Task: estimate the DFT (PBEsol) result for HfTaN2 (P-6m2).
Answer: unit cell volume 43.40 Å³, number of formula units Z 1 and volume per atom 10.85 Å³

Task: estimate the r2SCAN meta-GGA result for SrLa2Ni (C2/m).
Answer: conventional cell volume 302.6 Å³, number of formula units Z 2 and volume per atom 37.82 Å³

Task: estimate the SevenNet-l3i5 (machine-learned potential) result for Y3Si2C2 (I4/mmm).
Answer: volume of the conventional unit cell 254.0 Å³ and number of atoms in the cell 14

Task: estimate the Stillinger-Weber (force field) result for Cd3Zn3S2Te4 (Cm).
Answer: unit-cell volume 669.0 Å³ and number of atoms in the cell 24